Computed values

When orthorhombic AlAsIn3P3 in Amm2, #38 is calculated with MACE-MPA-0 (machine-learned potential), the volume of the conventional unit cell is 410.3 Å³, the number of formula units Z is 2 and the volume per atom is 25.64 Å³. When orthorhombic CaGeSi in Cmcm, #63 is calculated with PBE, the volume of the conventional unit cell (12 atoms) is 275.6 Å³. When LiPO3 in C2221 is calculated with HSE06, the volume of the conventional unit cell is 243.0 Å³ and the number of formula units Z is 4. When rhombohedral CdHg4SeTe4 in R3m, #160 is calculated with HSE12s, the volume of the conventional unit cell (hexagonal axes, 30 atoms) is 1021 Å³ and the volume per atom is 34.05 Å³. We ran r2SCAN+rVV10 on monoclinic Cu2PtCl6 (copper platinum chloride) in P2_1/c, #14 and found that its volume of the conventional unit cell (18 atoms) is 403.9 Å³. When rhombohedral LiNiTe2 (lithium nickel telluride) in R-3m, #166 is calculated with r²SCAN, the volume of the conventional unit cell (hexagonal axes) is 258.7 Å³, the number of formula units Z is 3 and the volume per atom is 21.55 Å³. When BaOsCoO6 in P312 is calculated with HSE06, the volume of the conventional unit cell is 126.0 Å³ and the number of atoms in the cell is 9. We ran r2SCAN+D3(BJ) on LuScCl4Br2 in C2 and found that its volume of the conventional unit cell (Z = 2) is 457.7 Å³. We ran SevenNet-0 (machine-learned potential) on Ca2AlNbO6 in C2/m and found that its volume of the conventional unit cell is 229.8 Å³, its number of formula units Z is 2 and its volume per atom is 11.49 Å³. When monoclinic PdNi3Si4 (palladium nickel silicide) in Pm, #6 is calculated with GFN1-xTB (tight binding) (remark: doubtful: it relaxed to a cell whose proportions differ from the given one's by over 8%), the volume of the conventional unit cell is 114.9 Å³, the number of formula units Z is 1 and the volume per atom is 14.36 Å³. When tetragonal ZrSnO4 (zirconium tin oxide) in P-4m2, #115 is calculated with revPBE, the volume of the conventional unit cell is 71.81 Å³, the number of atoms in the cell is 6 and the volume per atom is 11.97 Å³. When tetragonal Ge8Hf2Pd4TiZr in I4mm, #107 is calculated with SevenNet-0 (machine-learned potential), the volume of the conventional unit cell is 550.5 Å³ and the number of atoms in the cell is 32. We ran r²SCAN on cubic Ba2HfTiO6 (barium hafnium titanium oxide) in Fm-3m, #225 and found that its volume of the conventional unit cell (40 atoms) is 544.4 Å³. We ran r²SCAN on orthorhombic intermetallic YFe6Ga6 in Immm, #71 and found that its volume of the conventional unit cell (26 atoms) is 369.7 Å³. We ran PET-OMat-S (machine-learned potential) on tetragonal intermetallic MnCo7 in P4/mmm, #123 and found that its volume of the conventional unit cell (Z = 1) is 88.40 Å³. When orthorhombic Pt2SSe in Fmmm, #69 is calculated with PBEsol, the volume of the conventional unit cell is 632.6 Å³, the number of formula units Z is 8 and the volume per atom is 19.77 Å³.